PET-OMat-S (machine-learned potential) run on trigonal lanthanum yttriate (#156) finished: unit cell volume = 76.05 Å³, number of atoms in the cell = 5